rhombohedral MgNiFe4O8 [R3m]; r²SCAN+U; cell volume V (hexagonal axes): 446.5 Å³; number of formula units Z: 3; volume per atom: 10.63 Å³
1T-PtSe2; PBE+D3(BJ); cell volume V (Z = 1): 59.10 Å³; volume per atom: 19.70 Å³
BiMo2O7 [Pnma]; r²SCAN+rVV10; cell volume V: 541.2 Å³; number of formula units Z: 4
R8 Ge; DFT-PBEsol; cell volume V (hexagonal axes): 492.0 Å³; number of atoms in the cell: 24
hexagonal TlGaBiI [P6_3mc]; DFT-PBEsol; cell volume V (8 atoms): 292.9 Å³
orthorhombic Si2CGe [Pmn2_1]; DFT-PBEsol; cell volume V (8 atoms): 117.7 Å³
hexagonal Sc5Si3 [P6_3/mcm]; DFT-r2SCAN; cell volume V: 314.4 Å³; number of formula units Z: 2; volume per atom: 19.65 Å³
tetragonal SrRhGeH [P4/mmm]; DFT-r2SCAN; cell volume V: 293.6 Å³; number of atoms in the cell: 16
tetragonal LiYO2; r²SCAN+rVV10; cell volume V (16 atoms): 201.8 Å³; volume per atom: 12.61 Å³
cubic Ag7Si [Fm-3m]; DFT-r2SCAN; cell volume V: 541.8 Å³; number of atoms in the cell: 32; volume per atom: 16.93 Å³
orthorhombic AlMo3 [Immm]; MS1; cell volume V (Z = 2): 122.7 Å³; volume per atom: 15.33 Å³
In2Ga2As3Sb [Cmm2]; DFT-PBEsol; cell volume V (16 atoms): 429.5 Å³; volume per atom: 26.84 Å³
chloranil (C6Cl4O2); HSE06+D3; cell volume V: 425.9 Å³; number of atoms in the cell: 24
monoclinic Fe5N [C2/m]; DFT-r2SCAN; cell volume V: 130.7 Å³; number of formula units Z: 2; volume per atom: 10.89 Å³
tetragonal Sr2ZrTiO6 [P4mm]; MACE-MPA-0 (machine-learned potential); cell volume V: 136.8 Å³; number of formula units Z: 1
BaMg2O3 [Immm]; rigid-ion Morse (force field); cell volume V: 160.0 Å³; number of atoms in the cell: 12
tetragonal MgSc2Rh [P4/mmm]; DFT-PBEsol; cell volume V (4 atoms): 78.48 Å³
cubic perovskite SrSnO3; SCAN; cell volume V: 66.88 Å³; number of atoms in the cell: 5; volume per atom: 13.38 Å³
Hf4SbC2As [P-6m2]; DFT (LDA); cell volume V (8 atoms): 126.9 Å³
orthorhombic Cd4ZnSe2Te3 [Imm2]; PET-OMAD-S (machine-learned potential); cell volume V: 609.2 Å³; number of formula units Z: 2; volume per atom: 30.46 Å³
cubic Dy4Pt4BiSb3 [P-43m]; PET-OMat-S (machine-learned potential); cell volume V: 293.0 Å³; number of atoms in the cell: 12
monoclinic Zr2Ti3N6 [C2/m]; DFT-PBEsol; cell volume V: 242.0 Å³; number of atoms in the cell: 22
monoclinic BiRhBr6 [C2]; r²SCAN+D3(BJ); cell volume V (16 atoms): 497.9 Å³; volume per atom: 31.12 Å³
orthorhombic AgFe2OF5 [Imma]; r²SCAN+U; cell volume V: 545.8 Å³; number of formula units Z: 4; volume per atom: 15.16 Å³
monoclinic Hf3CuSi3 [C2/m]; DFT-r2SCAN; cell volume V (28 atoms): 450.0 Å³; volume per atom: 16.07 Å³
tetragonal CuGaSn [I4mm]; DFT-PBEsol; cell volume V (Z = 2): 107.5 Å³
tetragonal Cs2ZnMgI2Br4 [I4/mmm]; MACE-MPA-0+D3(BJ) (machine-learned potential); cell volume V: 665.3 Å³; number of formula units Z: 2; volume per atom: 33.26 Å³
Mg3Pt3As4 [P-43m]; DFT-PBEsol; cell volume V: 208.3 Å³; number of atoms in the cell: 10; volume per atom: 20.83 Å³
monoclinic Ni4Sn3Sb9 [Cm]; DFT-r2SCAN; cell volume V (Z = 2): 764.8 Å³
tetragonal YTi2N3 [I4/mmm]; DFT-r2SCAN; cell volume V: 135.7 Å³; number of atoms in the cell: 12
tetragonal Sc2CoAu [P4/mmm]; DFT-r2SCAN; cell volume V (Z = 1): 71.32 Å³
tetragonal GeBiSbS4 [I-4m2]; DFT (LDA); cell volume V: 320.2 Å³; number of formula units Z: 2